Simulation summary

When AlCd2AgSe4 (I-42m, tetragonal) is calculated with DFT (r2SCAN), the net spin moment is 0.00 μB per atom.

We ran r²SCAN+rVV10 with HSE06 band edges on orthorhombic ScAlN2 (010) [wurtzite (10-10)] contacted by hexagonal Ru2B3 (10-12) (remark: this method failed a lab check: a barrier's change between two metals on one substrate) and found that its n-type Schottky barrier height is 2.01 eV and its p-type Schottky barrier height is 2.20 eV.

We ran r²SCAN+rVV10 shifted to the HSE06 gap on Rb4Dy3ScSe8 (R-3m) (remark: 4f levels left out) and found that its calculated excess of the optical onset over the energy gap is 0.60 eV, its photon energy hν at the 10 per micron onset of direct absorption is 3.42 eV, its direct absorption coefficient at 589 nm is 0.00 per μm and its theoretical maximum power conversion efficiency of a 0.5 μm thick solar cell from direct absorption is 4.1 %.

When an electron trapped by its own lattice distortion in antifluorite sodium sulphide (Fm-3m, cubic) is calculated with DFT (r2SCAN) (remark: no self-trapped carrier was found), the energy gain upon self-trapping is 0.00 eV.

When electrons in SrSi2O5 (Cmce) is calculated with HSE06 + spin-orbit coupling, the S (900 K, doping 1e+18 cm⁻³) is -533 uV/K, the S (900 K, doping 1e+19 cm⁻³) is -336 uV/K and the S (900 K, doping 1e+20 cm⁻³) is -153 uV/K.

We ran r²SCAN+rVV10 on the (001) surface of Ba3O (Cmme) (ending in Ba over 2 Ba) and found that its work function is 2.49 eV.

We ran DFT (r2SCAN) on Cs3Bi(PO4)2 (P-3m1) and found that its E above hull is 17 meV/atom, its E_coh is 4.67 eV atom⁻¹, its mass density is 5.15 g/cm^3 and its heat of formation with spin-orbit effects included is -2.213 eV atom⁻¹.

We ran DFT (r2SCAN) on SnGaIn2Ni2O8 (Cm, monoclinic) and found that its bulk modulus is 164 GPa.

When Sc4ZrRh5 (P4/mmm) is calculated with DFT (r2SCAN), the mean Bader atomic volume of scandium is 10.2 Å^3, the mean Bader atomic volume of zirconium is 13.0 Å^3 and the mean Bader atomic volume of rhodium is 22.9 Å^3.

When AlGaN2 (R-3m, rhombohedral) (pressure: 6 GPa) is calculated with DFT (r2SCAN), the minimum optical phonon frequency ω_min at the Γ point (imaginary modes negative) is 140.3 cm-1, the mean κ_lat (T = 300 K) is 17.92 W/(m·K), the lattice thermal conductivity perpendicular to the c axis at 300 K is 20.48 W/(m·K), the phonon thermal conductivity along the c-axis at 300 K is 12.81 W/(m·K) and the lattice thermal conductivity (κxx + κyy + κzz)/3 at 300 K with one isotope per element is 18.08 W/(m·K).

We ran G₀W₀@HSE06 on NaAgF2 (P63/mmc) and found that its smallest direct quasiparticle gap from G0W0 on top of HSE06 is 5.72 eV and its minimum direct gap minus fundamental gap (G0W0 on HSE06) is 0.39 eV.

When Bi2FeTiO6 (Pm) is calculated with r²SCAN+U, the conduction-band effective mass along c is 0.36 m_e, the electron effective mass along b is 0.42 m_e and the electron effective mass along a is 0.46 m_e.

When Cd8S6SeTe (R3m, rhombohedral) (-1% strain applied along the [0001] axis) is calculated with DFT (r2SCAN), the minimum optical phonon frequency ω_min at the Γ point (imaginary modes negative) is 16.89 cm-1.

When mobile holes (h⁺) in ReLa2O5 (I4/m, tetragonal) is calculated with HSE06 + spin-orbit coupling, the S (300 K, doping 1e+18 cm⁻³) is 750 uV/K, the S (300 K, doping 1e+19 cm⁻³) is 551 uV/K, the S (300 K, doping 1e+20 cm⁻³) is 352 uV/K and the S (300 K, doping 1e+21 cm⁻³) is 145 uV/K.

We ran r²SCAN+rVV10 on TaBiSe2 (P-6m2, hexagonal) and found that its bulk modulus is 80 GPa.

We ran DFT (r2SCAN) on Ti10Si7 (P-31m, trigonal) and found that its net spin moment is 0.00 μB per atom.

When GaCa3N3 (R3m, rhombohedral) is calculated with hybrid DFT (HSE06), the calculated band gap is 2.39 eV.

We ran Stillinger-Weber (force field) on 15R-zinc sulphide (-3% strain applied along the [1-100] axis) and found that its energy relative to the unstrained structure is 4.082 meV/atom and its tension-positive uniaxial stress is -2.349 GPa.

We ran DFT (r2SCAN) on La3YSc4O12 (Pm) and found that its elastic stiffness C44 is 99.6 GPa, its elastic stiffness C55 is 83.3 GPa, its elastic stiffness C66 is 86.9 GPa, its elastic stiffness C15 is 6.8 GPa, its elastic stiffness C25 is -0.9 GPa and its elastic stiffness C35 is 1.3 GPa.

When Ba3Sr2Au4Zn2 (P-3m1) is calculated with r²SCAN+rVV10, the ε1 at 633 nm is -10 and the imaginary part of the relative permittivity at 633 nm is 9.0.

Experiment gives CuCl (F-43m) a band gap of 3.35 eV. We ran DFT (r2SCAN) on zinc blende copper(I) chloride (F-43m, cubic) and found that its calculated minimum direct energy gap is 0.97 eV.

We ran HSE06 + spin-orbit coupling on n-type carriers in La4N2Te2S (C2/m, monoclinic) and found that its peak thermoelectric power factor per relaxation time at 300 K is 8.8 ×10¹⁰ W/(m K² s), its peak thermoelectric power factor per relaxation time at 600 K is 17 ×10¹⁰ W/(m K² s) and its peak thermoelectric power factor per relaxation time at 900 K is 24 ×10¹⁰ W/(m K² s).

When C12H20Cl2PdS2 (P-1, triclinic) is calculated with r²SCAN + spin-orbit coupling, the spin splitting of the valence band is 0.00 meV, the linear spin-splitting coefficient for holes is 0.00 eV Å, the magnitude of the conduction-band spin splitting is 0.00 meV and the conduction-band spin-splitting coefficient α is 0.00 eV Å.

When ZrCu3K2F12 (C2, monoclinic) is calculated with r²SCAN+U, the E_form is -2.74 eV atom⁻¹.